{"compound": "monoclinic Ba2CaC3N6", "space_group": "C2/m", "method": "DFT-PBEsol", "unit cell volume (24 atoms) [Å³]": 426.2, "volume per atom [Å³]": 17.76}
{"compound": "triclinic SnMo3SiN5", "space_group": "P-1", "method": "r2SCAN+rVV10", "unit cell volume (60 atoms) [Å³]": 778.8, "volume per atom [Å³]": 12.98}
{"compound": "hexagonal ScCo3B2", "space_group": "P6/mmm", "method": "r2SCAN+rVV10", "unit cell volume (Z = 1) [Å³]": 59.75}
{"compound": "hexagonal YNMO", "space_group": "P-6m2", "method": "MACE-MPA-0 (machine-learned potential)", "unit cell volume (Z = 1) [Å³]": 129.1}